When EuMn$_{2}$O$_{8}$ (P$\bar{3}$m1) is calculated with r2SCAN+rVV10, the field gradient Vzz (Mn) is 0.96 ×10²¹ V/m², the field gradient's asymmetry (Mn) is 0.00, the quadrupole coupling size (Mn) is 7.63 MHz and the highest NQR line (Mn) is 2.29 MHz.
When NbPd$_{4}$ (I4/m) is calculated with DFT-HSE06, the density of states within about 0.2 eV of the Fermi level is 0.523 states/eV per atom.
When Y$_{3}$SbP (Pnma) is calculated with r2SCAN+rVV10, the states at the Fermi level per eV per atom of its element (Y 4d) is 0.78, the states at the Fermi level per eV per atom of its element (Sb 5s) is 0.008, the states at the Fermi level per eV per atom of its element (Sb 5p) is 0.046 and the states at the Fermi level per eV per atom of its element (P 3p) is 0.061.
When Fe$_{3}$Ga$_{2}$Si$_{3}$ (P$\bar{1}$) is calculated with DFT-r2SCAN, the distance to the next valence band of its spin is 0.31 eV.
When $\mathrm{Al_{Te}}$ in BaAl$_{2}$Te$_{4}$ (P4/nbm) is calculated with r2SCAN+rVV10 with HSE06 band edges (remark: further charges may be stable), the unpaired electrons (charge +3) is 0.00, the unpaired electrons (charge +1) is 0.00, the unpaired electrons (charge 0) is 1 and the unpaired electrons (charge -1) is 0.00.
When Cu on Al's site in chalcopyrite CuAlSe2 (I-42d) is calculated with DFT-HSE06, the transition level above valence band (0/-1) is 0.45 eV, the transition level below conduction band (0/-1) is 1.83 eV, the transition level above valence band (-1/-2) is 1.15 eV and the transition level below conduction band (-1/-2) is 1.13 eV.
We ran DFT-r2SCAN on BaPd$_{5}$Ge$_{3}$ (Cmcm) and found that its electrons per atom (filled shells, Ge 4p) is 2.9 and its band centre from the Fermi level (filled shells, Ge 4p) is -3.40 eV.
When CaMnGeO$_{4}$ (Pnma) is calculated with r2SCAN+U, the bulk modulus is 104 GPa.
We ran DFT-r2SCAN on Hf$_{3}$VRu$_{4}$ (P4/mmm) (remark: metallic, and in good metals electrons carry most of the heat) and found that its bulk over shear modulus is 2.08, its longitudinal sound speed is 5.25 km/s, its transverse sound speed is 2.84 km/s, its mean sound speed is 3.17 km/s, its Debye temperature is 374 K and its minimum lattice thermal conductivity is 0.96 W/(m K).
When tolovkite (IrSbS) (P213) is calculated with DFT-r2SCAN, the hole Frohlich coupling is 0.256, the hole polaron binding is 6.9 meV, the hole polaron mass is 0.54 m_e and the mean longitudinal polar phonon is 27 meV.
When NaLi$_{2}$Np$_{2}$O$_{7}$ (I4/mmm) is calculated with DFT-r2SCAN, the magnetic moment is 0.0 μB per atom.
We ran DFT-HSE06 on Ca$_{2}$Pt$_{2}$Sn (Immm) and found that its density of states within about 0.2 eV of the Fermi level is 0.396 states/eV per atom, its shear modulus (Hill average) is 36.97 GPa, its Young's modulus (Hill average) is 96.57 GPa, its Poisson's ratio (Hill average) is 0.306, its longitudinal speed of sound in a polycrystal is 3.922 km/s and its transverse speed of sound in a polycrystal is 2.074 km/s.
We ran DFT-r2SCAN on crystalline HfTaN$_{2}$/a-HfSiO$_{4}$, with 7 interfacial O atoms per nm² (remark: a learned potential made the glass; this method failed its lab check) and found that its effective work function is 4.725 eV.
We ran DFT-r2SCAN on HfZrCu (C2/m) and found that its formation energy is -0.1 eV per atom.
When tetragonal NdVO$_{4}$ is calculated with DFT-PBE, the highest phonon at Γ with LO-TO splitting is 915 cm⁻¹.
We ran r2SCAN+rVV10 on the (001) surface of V2O5 (C2/m) (ending in O over V) and found that its tensile surface stress averaged over directions is 0.8 N/m.